Calculated properties

We ran r2SCAN on the 121Sb Mössbauer spectrum of Na2CuSbS3 (P21/c) and found that its isomer shift against InSb (Sb) is -2.39 mm/s, its quadrupole coupling (Sb) is 11.09 mm/s, its field gradient Vzz (Sb) is -25.3 ×10²¹ V/m² and its field gradient's asymmetry (Sb) is 0.17.
When the 121Sb Mössbauer resonance in titanium manganese antimonide (Ti₆MnSb₂) (P-62m, #189) is calculated with r2SCAN, the isomer shift against InSb (Sb) is 2.07 mm/s, the quadrupole coupling (Sb) is -2.50 mm/s, the field gradient Vzz (Sb) is 5.70 ×10²¹ V/m² and the field gradient's asymmetry (Sb) is 0.04.
When the 121Sb Mössbauer resonance in samarium copper antimonide (Sm₃Cu₃Sb₄) (I-43d, #220) is calculated with r2SCAN, the isomer shift against InSb (Sb) is 1.14 mm/s, the quadrupole coupling (Sb) is 7.59 mm/s, the field gradient Vzz (Sb) is -17.3 ×10²¹ V/m² and the field gradient's asymmetry (Sb) is 0.00.
When the 121Sb Mössbauer resonance in Pa₂MgSb₂N₂ (C2/m, #12) is calculated with r2SCAN, the isomer shift against InSb (Sb) is 0.78 mm/s, the quadrupole coupling (Sb) is 0.54 mm/s, the field gradient Vzz (Sb) is -1.22 ×10²¹ V/m² and the field gradient's asymmetry (Sb) is 0.74.
We ran r2SCAN+rVV10 on the 121Sb Mössbauer resonance in strontium tin antimonide (SrSnSb₂) (I4/mcm, #140) and found that its isomer shift against InSb (Sb) is -0.58 mm/s, its quadrupole coupling (Sb) is 15.93 mm/s, its field gradient Vzz (Sb) is -36.3 ×10²¹ V/m² and its field gradient's asymmetry (Sb) is 0.32.
When the 121Sb Mössbauer spectrum of AuSbS3 (P21/c) is calculated with r2SCAN+rVV10, the isomer shift against InSb (Sb) is -4.64 mm/s, the quadrupole coupling (Sb) is 13.17 mm/s, the field gradient Vzz (Sb) is -30.0 ×10²¹ V/m² and the field gradient's asymmetry (Sb) is 0.19.
When the 121Sb Mössbauer resonance in RbLiSbCl₆ (P312, #149) is calculated with r2SCAN+rVV10, the isomer shift against InSb (Sb) is -4.26 mm/s, the quadrupole coupling (Sb) is 0.16 mm/s, the field gradient Vzz (Sb) is -0.37 ×10²¹ V/m² and the field gradient's asymmetry (Sb) is 0.00.
We ran r2SCAN on the 121Sb Mössbauer resonance in scandium nickel antimonide (ScNi₉Sb₂) (P4/mmm, #123) and found that its isomer shift against InSb (Sb) is 2.97 mm/s, its quadrupole coupling (Sb) is -0.62 mm/s, its field gradient Vzz (Sb) is 1.42 ×10²¹ V/m² and its field gradient's asymmetry (Sb) is 0.00.
We ran r2SCAN+rVV10 on the 121Sb Mössbauer resonance in NaLi₂SbBr₆ (R3, #146) and found that its isomer shift against InSb (Sb) is -9.67 mm/s, its quadrupole coupling (Sb) is 0.57 mm/s, its field gradient Vzz (Sb) is -1.30 ×10²¹ V/m² and its field gradient's asymmetry (Sb) is 0.00.
When the 121Sb Mössbauer resonance in Zn₂InSbO₆ (C2/c, #15) is calculated with r2SCAN, the isomer shift against InSb (Sb) is 7.50 mm/s, the quadrupole coupling (Sb) is 4.23 mm/s, the field gradient Vzz (Sb) is -9.65 ×10²¹ V/m² and the field gradient's asymmetry (Sb) is 0.03.
We ran r2SCAN+rVV10 on the 121Sb Mössbauer spectrum of BiSbS3 (C2/m) and found that its isomer shift against InSb (Sb) is -4.92 mm/s, its quadrupole coupling (Sb) is 6.39 mm/s, its field gradient Vzz (Sb) is -14.6 ×10²¹ V/m² and its field gradient's asymmetry (Sb) is 0.16.
When the 121Sb Mössbauer spectrum of Ni8GaSb2 (C2/m) is calculated with r2SCAN, the isomer shift against InSb (Sb) is 2.14 mm/s, the quadrupole coupling (Sb) is 4.35 mm/s, the field gradient Vzz (Sb) is -9.92 ×10²¹ V/m² and the field gradient's asymmetry (Sb) is 0.92.
When the 121Sb Mössbauer spectrum of La4CBiSb (Cmcm) is calculated with r2SCAN+rVV10, the isomer shift against InSb (Sb) is 1.40 mm/s, the quadrupole coupling (Sb) is 2.49 mm/s, the field gradient Vzz (Sb) is -5.69 ×10²¹ V/m² and the field gradient's asymmetry (Sb) is 0.68.
We ran r2SCAN on the 121Sb Mössbauer resonance in lanthanum palladium bismuth antimonide (LaPd₂BiSb) (P4/nmm, #129) and found that its isomer shift against InSb (Sb) is 1.94 mm/s, its quadrupole coupling (Sb) is -0.22 mm/s, its field gradient Vzz (Sb) is 0.50 ×10²¹ V/m² and its field gradient's asymmetry (Sb) is 0.00.
We ran r2SCAN on the 121Sb Mössbauer resonance in lithium iridium antimonide (LiIrSb) (P4/nmm, #129) and found that its isomer shift against InSb (Sb) is 0.93 mm/s, its quadrupole coupling (Sb) is 5.72 mm/s, its field gradient Vzz (Sb) is -13.0 ×10²¹ V/m² and its field gradient's asymmetry (Sb) is 0.00.
We ran r2SCAN+rVV10 on the 121Sb Mössbauer resonance in RbCaSbBr₆ (P312, #149) and found that its isomer shift against InSb (Sb) is -9.86 mm/s, its quadrupole coupling (Sb) is 0.21 mm/s, its field gradient Vzz (Sb) is -0.47 ×10²¹ V/m² and its field gradient's asymmetry (Sb) is 0.00.
When the 121Sb Mössbauer resonance in Y₆Ge₂SbS₃ (C2/m, #12) is calculated with r2SCAN, the isomer shift against InSb (Sb) is 1.56 mm/s, the quadrupole coupling (Sb) is -1.10 mm/s, the field gradient Vzz (Sb) is 2.50 ×10²¹ V/m² and the field gradient's asymmetry (Sb) is 0.61.
When the 121Sb Mössbauer resonance in CsZn₄SbO₇ (P6₃mc, #186) is calculated with r2SCAN, the isomer shift against InSb (Sb) is 7.56 mm/s, the quadrupole coupling (Sb) is -0.25 mm/s, the field gradient Vzz (Sb) is 0.58 ×10²¹ V/m² and the field gradient's asymmetry (Sb) is 0.00.
We ran r2SCAN+rVV10 on the 121Sb Mössbauer resonance in Ba₄Sb₂N (I4/mmm, #139) and found that its isomer shift against InSb (Sb) is 1.08 mm/s, its quadrupole coupling (Sb) is 2.14 mm/s, its field gradient Vzz (Sb) is -4.87 ×10²¹ V/m² and its field gradient's asymmetry (Sb) is 0.00.
When the 121Sb Mössbauer resonance in GdTiSbO₆ (P312, #149) is calculated with r2SCAN, the isomer shift against InSb (Sb) is 8.23 mm/s, the quadrupole coupling (Sb) is -1.06 mm/s, the field gradient Vzz (Sb) is 2.42 ×10²¹ V/m² and the field gradient's asymmetry (Sb) is 0.00.
We ran r2SCAN on the 121Sb Mössbauer resonance in magnesium silver antimonide (MgAg₄Sb₂) (R-3m, #166) and found that its isomer shift against InSb (Sb) is -0.60 mm/s, its quadrupole coupling (Sb) is -2.73 mm/s, its field gradient Vzz (Sb) is 6.22 ×10²¹ V/m² and its field gradient's asymmetry (Sb) is 0.00.
We ran r2SCAN on the 121Sb Mössbauer resonance in Sc₄SnSbO (Cmcm, #63) and found that its isomer shift against InSb (Sb) is 1.98 mm/s, its quadrupole coupling (Sb) is 0.43 mm/s, its field gradient Vzz (Sb) is -0.99 ×10²¹ V/m² and its field gradient's asymmetry (Sb) is 0.20.
When the 121Sb Mössbauer resonance in scandium iridium antimonide (Sc₆IrSb₂) (P-62m, #189) is calculated with r2SCAN, the isomer shift against InSb (Sb) is 1.82 mm/s, the quadrupole coupling (Sb) is 0.24 mm/s, the field gradient Vzz (Sb) is -0.54 ×10²¹ V/m² and the field gradient's asymmetry (Sb) is 0.00.
When the 121Sb Mössbauer spectrum of Ba2Ca2Sb2F (I4/mmm) is calculated with r2SCAN+rVV10, the isomer shift against InSb (Sb) is 1.54 mm/s, the quadrupole coupling (Sb) is 0.13 mm/s, the field gradient Vzz (Sb) is -0.29 ×10²¹ V/m² and the field gradient's asymmetry (Sb) is 0.00.
We ran r2SCAN+rVV10 on the 121Sb Mössbauer resonance in Ca₂AgSbSe₄ (P2/m, #10) and found that its isomer shift against InSb (Sb) is -8.45 mm/s, its quadrupole coupling (Sb) is 3.62 mm/s, its field gradient Vzz (Sb) is -8.26 ×10²¹ V/m² and its field gradient's asymmetry (Sb) is 0.19.
We ran r2SCAN+rVV10 on the 121Sb Mössbauer spectrum of La4GeSbSe2 (P2/m) and found that its isomer shift against InSb (Sb) is 1.14 mm/s, its quadrupole coupling (Sb) is -0.99 mm/s, its field gradient Vzz (Sb) is 2.26 ×10²¹ V/m² and its field gradient's asymmetry (Sb) is 0.75.
When the 121Sb Mössbauer resonance in Ba₂ZnSbP (P2₁/m, #11) is calculated with r2SCAN+rVV10, the isomer shift against InSb (Sb) is 0.97 mm/s, the quadrupole coupling (Sb) is -4.78 mm/s, the field gradient Vzz (Sb) is 10.9 ×10²¹ V/m² and the field gradient's asymmetry (Sb) is 0.78.
When the 121Sb Mössbauer resonance in nickel palladium antimonide (NiPd₂Sb₆) (P-31m, #162) is calculated with r2SCAN, the isomer shift against InSb (Sb) is -1.21 mm/s, the quadrupole coupling (Sb) is -3.01 mm/s, the field gradient Vzz (Sb) is 6.86 ×10²¹ V/m² and the field gradient's asymmetry (Sb) is 0.57.
When the 121Sb Mössbauer resonance in magnesium indium antimonide (Mg₆In₅Sb) (P2/m, #10) is calculated with r2SCAN, the isomer shift against InSb (Sb) is -1.68 mm/s, the quadrupole coupling (Sb) is 3.24 mm/s, the field gradient Vzz (Sb) is -7.39 ×10²¹ V/m² and the field gradient's asymmetry (Sb) is 0.82.
When the 121Sb Mössbauer spectrum of Ca6Au5Sb (Immm) is calculated with r2SCAN, the isomer shift against InSb (Sb) is 0.75 mm/s, the quadrupole coupling (Sb) is 1.23 mm/s, the field gradient Vzz (Sb) is -2.80 ×10²¹ V/m² and the field gradient's asymmetry (Sb) is 0.17.
We ran r2SCAN on the 121Sb Mössbauer spectrum of GdNiSb (F-43m) and found that its isomer shift against InSb (Sb) is 1.94 mm/s, its quadrupole coupling (Sb) is 0.03 mm/s, its field gradient Vzz (Sb) is -0.069 ×10²¹ V/m² and its field gradient's asymmetry (Sb) is 0.00.